Simulation summary

With r²SCAN+rVV10 with independent particles and HSE06's gap, where absorption reaches 1 per μm, we obtain for Ta2Hg3O2F8 (P1) (remark: by direct transitions alone, 0.03 eV above the indirect gap) an absorption onset (α = 1 μm⁻¹) of 2.26 eV.
Calculations on AlSiP (Pnma) (gap: HSE06, wavelength: 589, thickness: 500) with r²SCAN with independent particles and HSE06's gap, where absorption reaches 1 per μm (remark: by direct transitions alone, 0.78 eV above the indirect gap) yield an absorption onset (α = 1 μm⁻¹) of 2.29 eV.
Calculations on NbTaTe2I2 (Cm) (gap: HSE06, wavelength: 1064, thickness: 500) with r²SCAN+rVV10 with independent particles and HSE06's gap, where absorption reaches 1 per μm (remark: by direct transitions alone, 0.05 eV above the indirect gap) yield an absorption onset (α = 1 μm⁻¹) of 1.11 eV.
Calculations on MoSi2-type Al2Os (gap: HSE06, wavelength: 589, thickness: 500) with r²SCAN with independent particles and HSE06's gap, where absorption reaches 1 per μm (remark: by direct transitions alone, 1.12 eV above the indirect gap) yield an absorption onset (α = 1 μm⁻¹) of 2.11 eV.
Calculations on ZnCsAs (Cmce) with r²SCAN+rVV10 with independent particles and HSE06's gap, where absorption reaches 1 per μm yield an absorption onset (α = 1 μm⁻¹) of 1.59 eV.
Calculations on Cs2PdBr4Cl2 (I4/mmm) with r²SCAN+rVV10 with independent particles and HSE06's gap, where absorption reaches 1 per μm (remark: by direct transitions alone, 0.79 eV above the indirect gap) yield an absorption onset (α = 1 μm⁻¹) of 2.15 eV.
With r²SCAN+rVV10 with independent particles and r²SCAN+rVV10's gap, where absorption reaches 1 per μm, we obtain for In3LiP2S2 (P-4m2) an absorption onset (α = 1 μm⁻¹) of 1.55 eV.
Calculations on BeCa2N2 (I4/mmm) with r²SCAN with independent particles and HSE06's gap, where absorption reaches 1 per μm (remark: by direct transitions alone, 0.97 eV above the indirect gap) yield an absorption onset (α = 1 μm⁻¹) of 2.98 eV.